| Compound | Space group | Method | Calculated direct-gap volume deformation potential aV [eV] | Bulk modulus [GPa] |
|---|---|---|---|---|
| YAgW2O8 | C2/m, no. 12 | r2SCAN meta-GGA | -0.12 | 114 |
| SnGeSe2 | P21/m | r2SCAN+rVV10 | 3.72 | 26.9 |